Computed values

We ran PBEsol+DMFT at 600 K with a fixed double counting, paramagnetic on Co5Ga8 [Pm-3m] (double counting: fixed, bands: pbesol, kelvin: 600) and found that its DMFT spectral gap in the paramagnetic state is 0.0 eV, its effective mass enhancement from dynamical mean-field theory is 1.35, its Sommerfeld coefficient γ per formula unit from DMFT is 28.5 mJ/(mol K²), its largest screened local moment along one axis from paramagnetic DMFT is 0.23 μ_B and its largest instantaneous local magnetic moment along one axis from DMFT is 1.40 μ_B.

We ran PBEsol+DMFT at 600 K, paramagnetic on Mo₂CaO₄ [#119] (double counting: following, bands: pbesol, kelvin: 600) and found that its DMFT spectral gap in the paramagnetic state is 0.0 eV, its largest screened local moment along one axis from paramagnetic DMFT is 0.88 μ_B and its largest instantaneous local magnetic moment along one axis from DMFT is 1.81 μ_B.

When Pd₁₃S₂ [#2] is calculated with PBEsol+DMFT at 600 K with a fixed double counting, paramagnetic, the DMFT spectral gap in the paramagnetic state is 0.0 eV, the effective mass enhancement from dynamical mean-field theory is 1.09, the Sommerfeld coefficient γ per formula unit from DMFT is 22.8 mJ/(mol K²), the largest instantaneous local magnetic moment along one axis from DMFT is 0.73 μ_B and the largest screened local moment along one axis from paramagnetic DMFT is 0.05 μ_B.

We ran r2SCAN+DMFT at 600 K with a fixed double counting, paramagnetic on Co₂ScSi₂ [#139] and found that its DMFT spectral gap in the paramagnetic state is 0.0 eV, its effective mass enhancement from dynamical mean-field theory is 1.16, its Sommerfeld coefficient γ per formula unit from DMFT is 5.8 mJ/(mol K²), its largest instantaneous local magnetic moment along one axis from DMFT is 1.31 μ_B and its largest screened local moment along one axis from paramagnetic DMFT is 0.04 μ_B.

When PtCo₇ [#225] (double counting: fixed, bands: r2scan, kelvin: 600) is calculated with r2SCAN+DMFT at 600 K with a fixed double counting, paramagnetic, the DMFT spectral gap in the paramagnetic state is 0.0 eV, the largest screened local moment along one axis from paramagnetic DMFT is 0.69 μ_B and the largest instantaneous local magnetic moment along one axis from DMFT is 1.59 μ_B.

We ran r2SCAN+DMFT at 600 K with a fixed double counting, paramagnetic on Mn2AlC [P63/mmc] (double counting: fixed, bands: r2scan, kelvin: 600) and found that its DMFT spectral gap in the paramagnetic state is 0.0 eV and its largest instantaneous local magnetic moment along one axis from DMFT is 2.10 μ_B.

When GaMn₂C MAX phase [#194] is calculated with r2SCAN+DMFT at 600 K with a fixed double counting, paramagnetic, the DMFT spectral gap in the paramagnetic state is 0.0 eV, the largest instantaneous local magnetic moment along one axis from DMFT is 2.39 μ_B and the largest screened local moment along one axis from paramagnetic DMFT is 1.51 μ_B.

When TiAl3-type Ga₃Ta is calculated with PBEsol+DMFT at 600 K with a fixed double counting, paramagnetic, the DMFT spectral gap in the paramagnetic state is 0.0 eV, the effective mass enhancement from dynamical mean-field theory is 1.06, the Sommerfeld coefficient γ per formula unit from DMFT is 2.0 mJ/(mol K²), the largest instantaneous local magnetic moment along one axis from DMFT is 1.68 μ_B and the largest screened local moment along one axis from paramagnetic DMFT is 0.07 μ_B.

We ran r2SCAN+DMFT at 600 K with a fixed double counting, paramagnetic on Al₂MnGe₂ [#164] (double counting: fixed, bands: r2scan, kelvin: 600) and found that its DMFT spectral gap in the paramagnetic state is 0.0 eV, its largest screened local moment along one axis from paramagnetic DMFT is 3.94 μ_B and its largest instantaneous local magnetic moment along one axis from DMFT is 4.03 μ_B.

We ran r2SCAN+DMFT at 600 K with a fixed double counting, paramagnetic on Co₂LiGe [#225] (double counting: fixed, bands: r2scan, kelvin: 600) and found that its DMFT spectral gap in the paramagnetic state is 0.0 eV, its effective mass enhancement from dynamical mean-field theory is 1.43, its Sommerfeld coefficient γ per formula unit from DMFT is 4.9 mJ/(mol K²), its largest screened local moment along one axis from paramagnetic DMFT is 0.13 μ_B and its largest instantaneous local magnetic moment along one axis from DMFT is 1.35 μ_B.

When LuNi2Ge3 [I4/mmm] (double counting: fixed, bands: pbesol, kelvin: 600) is calculated with PBEsol+DMFT at 600 K with a fixed double counting, paramagnetic, the DMFT spectral gap in the paramagnetic state is 0.0 eV, the effective mass enhancement from dynamical mean-field theory is 1.20, the Sommerfeld coefficient γ per formula unit from DMFT is 7.9 mJ/(mol K²), the largest screened local moment along one axis from paramagnetic DMFT is 0.10 μ_B and the largest instantaneous local magnetic moment along one axis from DMFT is 1.00 μ_B.

When PtCo₂ [#164] (double counting: fixed, kelvin: 600) is calculated with PBEsol+DMFT at 600 K with a fixed double counting, paramagnetic, the DMFT spectral gap in the paramagnetic state is 0.0 eV, the effective mass enhancement from dynamical mean-field theory is 2.60, the Sommerfeld coefficient γ per formula unit from DMFT is 57.0 mJ/(mol K²), the largest screened local moment along one axis from paramagnetic DMFT is 1.10 μ_B and the largest instantaneous local magnetic moment along one axis from DMFT is 1.73 μ_B.

When RuCoMn₆ [#65] is calculated with r2SCAN+DMFT at 600 K with a fixed double counting, paramagnetic, the DMFT spectral gap in the paramagnetic state is 0.0 eV, the largest instantaneous local magnetic moment along one axis from DMFT is 3.30 μ_B and the largest screened local moment along one axis from paramagnetic DMFT is 2.95 μ_B.

We ran r2SCAN+DMFT at 600 K with a fixed double counting, paramagnetic on Fe2PdPt [P4/mmm] (double counting: fixed, bands: r2scan, kelvin: 600) and found that its DMFT spectral gap in the paramagnetic state is 0.0 eV, its largest screened local moment along one axis from paramagnetic DMFT is 2.63 μ_B and its largest instantaneous local magnetic moment along one axis from DMFT is 2.84 μ_B.